When an yttrium–titanium defect pair (YHf–TiHf) in ordered Hf0.5Zr0.5O2 in Pc (chemically ordered alloy) is calculated with r²SCAN, the binding energy (positive = bound) for Ti_Hf^{0} + Y_Hf^{0} ⇌ (Ti_Hf–Y_Hf)^{0} is 0.22 eV, the binding energy (positive = bound) for Ti_Hf^{0} + Y_Hf^{-} ⇌ (Ti_Hf–Y_Hf)^{-} is 0.13 eV, the binding energy (positive = bound) for Ti_Hf^{-} + Y_Hf^{-} ⇌ (Ti_Hf–Y_Hf)^{2-} is -0.10 eV and the binding energy (positive = bound) for Ti_Hf^{2-} + Y_Hf^{-} ⇌ (Ti_Hf–Y_Hf)^{3-} is -0.27 eV.
When a silicon–nitrogen defect pair (SiAl–NO) in alpha-Al2O3 is calculated with HSE06 (remark: N_O–Si_Al(+4) may not be converged), the binding energy (positive = bound) for N_O^{3+} + Si_Al^{+} ⇌ (N_O–Si_Al)^{4+} is -1.03 eV.
When an oxygen–aluminum defect pair (ON–AlGa) in GaN is calculated with r²SCAN, the binding energy (positive = bound) for Al_Ga^{0} + O_N^{+} ⇌ (Al_Ga–O_N)^{+} is 0.07 eV.
When a calcium–aluminum defect pair (CaZr–AlZr) in m-ZrO2 is calculated with HSE06 (remark: the host may rearrange around Al_Zr–Ca_Zr(+1); a lower state of Al_Zr–Ca_Zr(+1) may be missing; the host may rearrange around Al_Zr(+1); the host may rearrange around Ca_Zr(0)), the binding energy (positive = bound) for Al_Zr^{+} + Ca_Zr^{0} ⇌ (Al_Zr–Ca_Zr)^{+} is 1.32 eV.